rhombohedral Na4Ce3HoS8 (R-3m, rhombohedral) / r2SCAN meta-GGA / site moments without the 4f moments of Ho (Ce): 0.99 μB